Calculations on the (110) La₂₁Mn₈C₁₂Bi₇ surface (Fm3̄m) (2 Bi termination above 2 La and 4 La) with r2SCAN yield a tensile surface stress averaged over directions of 0.8 N/m.

Calculations on the (0001) α-rhombohedral elemental boron surface (B termination above B and B) with r2SCAN yield a tensile surface stress averaged over directions of 1.6 N/m.

Calculations on the (101) LaPtGa surface (Pnma) (LaPt termination above La) with r2SCAN yield a tensile surface stress averaged over directions of 1.1 N/m.

With r2SCAN, we obtain for the (001) AgPdF₅ surface (Immm) (F termination above AgPdF₃) a tensile surface stress averaged over directions of 0.9 N/m.

With r2SCAN, we obtain for the (112̄0) Hf₆InN surface (R3̄) (Hf termination above Hf and Hf) a tensile surface stress averaged over directions of 0.8 N/m.

With r2SCAN, we obtain for the (100) rock-salt dysprosium monophosphide surface (DyP termination above DyP) a tensile surface stress averaged over directions of 1.4 N/m.

Calculations on the (101) CaPtAl surface (Pnma) (Ca termination above Pt) with r2SCAN yield a tensile surface stress averaged over directions of 1.3 N/m.

Calculations on the (101̄0) Fe₅Si₃ surface (P6₃/mcm) (Si termination above Fe) with r2SCAN yield a tensile surface stress averaged over directions of 3.7 N/m.

With r2SCAN, we obtain for the (112) surface of BaMgZn2Al (I-4m2) (ending in Zn over BaMgAl) a tensile surface stress averaged over directions of 0.4 N/m.

With r2SCAN, we obtain for the (111) surface of Cu2MnSn (Fm-3m) (ending in half a plane of Sn over Cu) a tensile surface stress averaged over directions of 2.4 N/m.

With r2SCAN, we obtain for the (101̄) La₂RhGa surface (P2₁/m) (2 La termination above Rh) a tensile surface stress averaged over directions of 1.3 N/m.

Calculations on the (101̄0) LaPt₅ surface (P6/mmm) (half a layer of LaPt termination above Pt) with r2SCAN yield a tensile surface stress averaged over directions of 0.7 N/m.

Calculations on the (110) AlV₄S₈ surface (F4̄3m) (S termination above S and V) with r2SCAN yield a tensile surface stress averaged over directions of -0.2 N/m.

Calculations on the (011̄2) copper surface (R3̄m) (half a layer of Cu termination above Cu and Cu) with r2SCAN yield a tensile surface stress averaged over directions of 1.4 N/m.

Calculations on the (011̄2) Sr₄PdO₆ surface (R3̄c) (half a layer of Sr termination above O) with r2SCAN yield a tensile surface stress averaged over directions of 1.2 N/m.

With r2SCAN, we obtain for the (100) FePt₂Zn surface (P4/mmm) (half a layer of FeZn termination above 2 Pt) a tensile surface stress averaged over directions of 1.6 N/m.